PtCrO₄ in I4₁md by HSE06 => computed band gap 0.0 eV